Simulation summary

We ran DFT-r2SCAN on Co4Y5Zr4 (space group I4/m) and found that its ΔE_hull is 154 meV atom⁻¹, its atomisation energy per atom is 4.83 eV/atom, its total DOS at the Fermi energy is 0.64 per eV per atom, its band-structure Sommerfeld coefficient γ_band is 19.5 mJ/(mol K²) and its mass per unit volume is 5.96 g/cc.

We ran DFT-r2SCAN on Lu2O4Zn (space group C2/m) and found that its phonon entropy at 50 K is 14.7 J/(mol K), its phonon entropy at 100 K is 47.6 J/(mol K), its phonon entropy at 200 K is 112.0 J/(mol K), its phonon entropy at 298 K is 163.1 J/(mol K), its phonon entropy at 600 K is 271.6 J/(mol K) and its phonon entropy at 1000 K is 357.7 J/(mol K).

We ran r2SCAN+rVV10 on Ba2GaAsO (space group P21/m) and found that its phonon entropy at 50 K is 31.0 J/(mol K), its phonon entropy at 100 K is 80.0 J/(mol K), its phonon entropy at 200 K is 149.5 J/(mol K), its phonon entropy at 298 K is 195.0 J/(mol K), its phonon entropy at 600 K is 279.0 J/(mol K) and its phonon entropy at 1000 K is 342.0 J/(mol K).

We ran DFT-r2SCAN on BaCa14La (space group P4/mmm) and found that its ΔE_hull is 26 meV atom⁻¹, its atomisation energy per atom is 2.17 eV/atom, its total DOS at the Fermi energy is 0.98 per eV per atom, its band-structure Sommerfeld coefficient γ_band is 36.8 mJ/(mol K²) and its mass per unit volume is 1.96 g/cc.

We ran DFT-r2SCAN on LaCuGe (space group P63/mmc) and found that its ΔE_hull is 0.0 meV atom⁻¹, its atomisation energy per atom is 4.65 eV/atom, its total DOS at the Fermi energy is 0.19 per eV per atom, its band-structure Sommerfeld coefficient γ_band is 1.32 mJ/(mol K²) and its mass per unit volume is 6.91 g/cc.

When Au2BaSe4Sn (space group I222) is calculated with r2SCAN+rVV10, the phonon entropy at 50 K is 84.0 J/(mol K), the phonon entropy at 100 K is 172.8 J/(mol K), the phonon entropy at 200 K is 292.0 J/(mol K), the phonon entropy at 298 K is 368.0 J/(mol K), the phonon entropy at 600 K is 504.8 J/(mol K) and the phonon entropy at 1000 K is 606.4 J/(mol K).

When Cr2O6VZr (space group R3) is calculated with r2SCAN, quasi-harmonic to first order, at constant pressure, with the electrons' part, if any, the Cp(300 K) from r2SCAN is 189 J/(mol K).

We ran DFT-r2SCAN on Ba2Pd5Sn3 (space group Ibam) and found that its ΔE_hull is 39 meV atom⁻¹, its atomisation energy per atom is 4.12 eV/atom, its total DOS at the Fermi energy is 0.49 per eV per atom, its band-structure Sommerfeld coefficient γ_band is 11.6 mJ/(mol K²), its mass per unit volume is 8.21 g/cc and its E_form (SOC) is -0.677 eV/atom.

When BaSm2ZnO5 (space group Pnma) is calculated with DFT-r2SCAN, the phonon entropy at 50 K is 20.7 J/(mol K), the phonon entropy at 100 K is 68.4 J/(mol K), the phonon entropy at 200 K is 160.2 J/(mol K), the phonon entropy at 298 K is 231.3 J/(mol K), the phonon entropy at 600 K is 374.4 J/(mol K) and the phonon entropy at 1000 K is 486.0 J/(mol K).

When Au3C3Ta2V4 (space group C2/c) is calculated with DFT-r2SCAN, the ΔE_hull is 26 meV atom⁻¹, the atomisation energy per atom is 6.10 eV/atom, the total DOS at the Fermi energy is 0.66 per eV per atom, the band-structure Sommerfeld coefficient γ_band is 18.7 mJ/(mol K²), the mass per unit volume is 12.54 g/cc and the E_form (SOC) is -0.472 eV/atom.

We ran r2SCAN+rVV10 on Ta2Te6Zr (space group C2/m) and found that its ΔE_hull is 42 meV atom⁻¹, its atomisation energy per atom is 4.78 eV/atom, its total DOS at the Fermi energy is 0.61 per eV per atom, its band-structure Sommerfeld coefficient γ_band is 12.96 mJ/(mol K²), its mass per unit volume is 7.93 g/cc and its E_form (SOC) is -0.591 eV/atom.

We ran PBEsol+DMFT on O6RuSb2Sr3 (space group P-3m1) and found that its linear specific heat coefficient γ is 8.84 mJ/(mol K²).